First-principles data

Within GGA-PBEsol, rhombohedral Y₃GaAl₄O₁₂ (R3, No. 146) is found to have a unit cell volume (hexagonal axes, 60 atoms) of 597.0 Å³ and a volume per atom of 9.951 Å³.
Within rev-vdW-DF2, trigonal TiSTe (P3m1, No. 156) is found to have a volume of the conventional unit cell (6 atoms) of 135.9 Å³ and a volume per atom of 22.65 Å³.